[r2SCAN] Li2ZnB2O5 [Cmc2_1, #36]: volume of the unit cell (40 atoms) = 374.4 Å³
[r2SCAN] CaFe2Se4 [Cmmm]: unit-cell volume (14 atoms) = 363.0 Å³
[r2SCANh] Zn5SSe4 [R3m, #160]: unit cell volume (hexagonal axes) = 662.0 Å³, number of formula units Z = 3, volume per atom = 22.07 Å³
[EAM (force field)] AlCu3Co2Ni6 [Immm, #71]: unit cell volume (24 atoms) = 276.0 Å³
[HSE06] RhLa2 [R-3m, #166]: unit cell volume (hexagonal axes, Z = 3) = 296.3 Å³
[r2SCAN] ordered PbSi0.5Ge1.5 [Imm2, #44]: cell volume V (12 atoms) = 336.6 Å³
[r2SCAN] ordered Ba0.5Sr0.5Cd2InGa [Amm2, #38]: unit cell volume (20 atoms) = 524.5 Å³, volume per atom = 26.22 Å³
[HSE06] MgPd3Ag2 [P-3m1]: unit-cell volume = 96.63 Å³, number of formula units Z = 1, volume per atom = 16.11 Å³
[WC] Zn2Ca2S3O [Pmm2, #25]: volume of the conventional unit cell = 140.7 Å³, number of formula units Z = 1
[LDA+SOC] Zn6IrCaBa [P3m1, #156]: unit cell volume (Z = 1) = 164.0 Å³
[PBEsol] BiInO4 [Cmcm, #63]: cell volume V (Z = 4) = 366.4 Å³
[EAM (force field)] B2 AlCo [Pm-3m, #221]: unit-cell volume = 26.15 Å³, number of atoms in the cell = 2, volume per atom = 13.08 Å³
[r2SCAN+rVV10] Te2I [Pmmm]: unit cell volume (Z = 1) = 104.6 Å³
[r2SCAN] Nb3Mo [Fm-3m]: conventional cell volume = 276.3 Å³, number of atoms in the cell = 16
[PBEsol] GaMn [P2_13, #198]: conventional cell volume = 103.8 Å³, number of formula units Z = 4
[PBEsol] SiS2 [P41212]: unit cell volume (12 atoms) = 257.3 Å³, volume per atom = 21.44 Å³
[PBEsol] Zr4FeCo [I422]: volume of the conventional unit cell (Z = 2) = 214.8 Å³
[r2SCAN] Al3MnTa2 [R-3m, #166]: unit cell volume (hexagonal axes) = 274.0 Å³, number of formula units Z = 3
[HSE06] Lu2Sr2BaO6 [I4/mmm, #139]: cell volume V (Z = 2) = 378.3 Å³
[r2SCAN+U] V12La11O36 [P1, #1]: cell volume V = 714.5 Å³, number of formula units Z = 1
[SevenNet-0 (machine-learned potential)] ordered NiGe0.5Si0.5 [P2_1/m, #11]: cell volume (8 atoms) = 103.2 Å³
[PET-OMAD-S (machine-learned potential)] InAuMg2S4 [Amm2, #38]: volume of the conventional unit cell (16 atoms) = 368.5 Å³
[r2SCAN] ScW2Ge [P-1]: unit cell volume = 1386 Å³, number of atoms in the cell = 80
[r2SCAN] Zr2HfPb3O9 [Cmmm, #65]: volume of the conventional unit cell (Z = 2) = 428.7 Å³, volume per atom = 14.29 Å³
[rev-vdW-DF2] TiSeTe [P2_1/m, #11]: volume of the unit cell = 145.6 Å³, number of atoms in the cell = 6
[PBE] Ba7Co4Ge9 [Fmm2]: unit cell volume (Z = 4) = 2204 Å³
[r2SCAN] Ag2Cd [C2/c]: cell volume V = 218.2 Å³, number of formula units Z = 4
[PBEsol] MnIn3Zn2S8 [R-3m, #166]: unit cell volume (hexagonal axes) = 851.0 Å³, number of formula units Z = 3, volume per atom = 20.26 Å³
[MS2] B2 TaRu [Pm-3m, #221]: cell volume (2 atoms) = 31.05 Å³
[r2SCAN] Pd2FeSc [I4/mmm, #139]: unit cell volume = 126.2 Å³, number of formula units Z = 2, volume per atom = 15.77 Å³
[r2SCAN] Ba2Sb2O7 [Imma, #74]: unit cell volume (44 atoms) = 652.1 Å³
[PET-MAD-S 1.6 (machine-learned potential)] Ga4Cu4Pd4Ti2ZrHf [I-42m, #121]: volume of the unit cell = 476.3 Å³, number of formula units Z = 2, volume per atom = 14.88 Å³